| compound | symmetry | method | result |
|---|---|---|---|
| HgZnO2 | #15 | DFT-r2SCAN | unit-cell volume (16 atoms) 225.8 Å³; volume per atom 14.11 Å³ |
| CaIrPtO6 | #149 | optB88-vdW | unit-cell volume 117.8 Å³; number of atoms in the cell 9 |
| LiIrO2 | #166 | MACE-MPA-0 (machine-learned potential) | unit-cell volume (hexagonal axes) 121.6 Å³; number of formula units Z 3 |
| W | #66 | PET-OMat-S (machine-learned potential) | unit-cell volume (12 atoms) 198.7 Å³ |
| LaYTe2F2 | #10 | PET-MAD-S 1.6 (machine-learned potential) | unit-cell volume 317.6 Å³; number of formula units Z 2 |
| Pd8Zn | I4/mmm | DFT-r2SCAN | unit-cell volume (18 atoms) 265.0 Å³ |
| Cs2La2S3 | #164 | rev-vdW-DF2 | unit-cell volume (14 atoms) 505.3 Å³ |
| ScNi8Au3 | #160 | DFT-r2SCAN | unit-cell volume (hexagonal axes, 36 atoms) 461.5 Å³ |
| defect chalcopyrite CdIn2Te4 | - | DFT-PBE | unit-cell volume 521.3 Å³; number of formula units Z 2 |
| Y3NiGa2 | Pnma | DFT-r2SCAN | unit-cell volume (24 atoms) 548.2 Å³; volume per atom 22.84 Å³ |
| ZrTa | #166 | EAM (force field) | unit-cell volume (hexagonal axes) 123.6 Å³; number of formula units Z 3 |
| Y2InC | #166 | SevenNet-l3i5 (machine-learned potential) | unit-cell volume (hexagonal axes, 12 atoms) 270.5 Å³ |
| Y2GeAs | #63 | DFT-r2SCAN | unit-cell volume (Z = 4) 382.1 Å³ |
| LaOs2Al2B | #123 | DFT-r2SCAN | unit-cell volume (6 atoms) 101.2 Å³; volume per atom 16.87 Å³ |
| Te2S3 | #62 | r2SCAN+rVV10 | unit-cell volume (20 atoms) 535.0 Å³; volume per atom 26.75 Å³ |
| YCo2In | #194 | BEEF-vdW | unit-cell volume 145.6 Å³; number of formula units Z 2; volume per atom 18.19 Å³ |
| HfCrFe2 | #123 | PET-MAD-S 1.6 (machine-learned potential) | unit-cell volume (4 atoms) 51.91 Å³ |
| Nb6PbSi | #210 | DFT-r2SCAN | unit-cell volume (64 atoms) 1151 Å³ |
| HfTe | #109 | Hartree-Fock | unit-cell volume (8 atoms) 201.4 Å³ |
| CsKAs3 | Fmmm | DFT-PBEsol | unit-cell volume (Z = 8) 1400 Å³ |
| SrPt2InSb | #11 | PET-OMat-S (machine-learned potential) | unit-cell volume 237.7 Å³; number of atoms in the cell 10 |
| Cd6HgTe7 | #160 | DFT-r2SCAN | unit-cell volume (hexagonal axes) 1486 Å³; number of formula units Z 3; volume per atom 35.37 Å³ |
| Sc4ZrCd5 | #123 | MACE-MPA-0 (machine-learned potential) | unit-cell volume (10 atoms) 222.1 Å³ |
| Al3InN4 | #65 | DFT (LDA) | unit-cell volume 146.6 Å³; number of atoms in the cell 16 |